crystal & space group & system & theory & median free path (heat carriers) [nm] & median speed (heat carriers) [km/s] & median lifetime (heat carriers) [ps] \\
\hline
CuMg$_{5}$O$_{6}$ & C2/m & at 600 K & r²SCAN & 18 & 5.2 & 3.6 \\
K$_{2}$CdCr$_{2}$O$_{8}$·2H$_{2}$O & P-1 & at 300 K & r²SCAN & 8.9 & 2.1 & 3.7 \\
CaCu$_{2}$O$_{4}$ & Pmna & at 300 K & r²SCAN & 27 & 3.1 & 9.2 \\
Cl2FTb & C2/c & at a temperature of 300 K & r²SCAN & 10 & 2.3 & 4.3 \\
Tb$_{3}$Au$_{3}$Sb$_{4}$ & I-43d & at 600 K & r²SCAN & 22 & 1.8 & 12 \\
MnSn$_{4}$Te$_{5}$ & I4 & at 300 K & r2SCAN+rVV10 & 5.2 & 1.4 & 3.1 \\
Cu$_{2}$Cr$_{3}$HfS$_{8}$ & Pmna & at 600 K & r²SCAN & 120 & 2.6 & 34 \\
RhSn & P2$_{1}$3 & at 600 K & r²SCAN & 5.7 & 2.1 & 2.5 \\
MgCoCr$_{4}$O$_{8}$ & I-4m2 & at 300 K & r2SCAN+U & 230 & 4.2 & 47 \\
MgScMoO$_{4}$ & Imma & at 600 K & r2SCAN+U & 83 & 3.7 & 19 \\
alpha-zinc diphosphide & - & at 300 K & r²SCAN & 400 & 3.2 & 120 \\
L12 VCo$_{3}$ & - & at 300 K & r²SCAN & 37 & 2.7 & 14 \\
half-Heusler HfCoSb & F-43m & at 600 K & r²SCAN & 30 & 2.7 & 10 \\
KYO2 & R-3m & at 300 K & r²SCAN & 19 & 3.3 & 6.2 \\
NbS$_{2}$Br$_{2}$ & P-1 & at 300 K & r2SCAN+rVV10 & 45 & 2.4 & 16 \\
LuCuO$_{3}$ & Pnma & at 600 K & r²SCAN & 13 & 2.6 & 4.9 \\
B2 iron monosilicide & - & at 300 K & r²SCAN & 25 & 3.8 & 6.4 \\
Zn$_{2}$SeS & R3m & at 600 K & r²SCAN & 100 & 2.6 & 35 \\
CuMgO2 & I41/amd & at a temperature of 600 K & r²SCAN & 24 & 3.6 & 6.2 \\
SrRuO$_{4}$ & I4$_{1}$/amd & at 300 K & r²SCAN & 14 & 2.7 & 5.3 \\
Au$_{2}$Ga$_{2}$Se$_{3}$S & C2 & at 600 K & r²SCAN & 14 & 1.5 & 8.2 \\
Pr2O2S & P-3m1 & at 600 K & r²SCAN & 34 & 2.8 & 11 \\
hexalithium uranate & R-3m & at 300 K & r²SCAN & 55 & 3.2 & 16 \\
HgZnTe$_{2}$ & P-4m2 & at 300 K & r2SCAN+rVV10 & 13 & 1.4 & 8.1 \\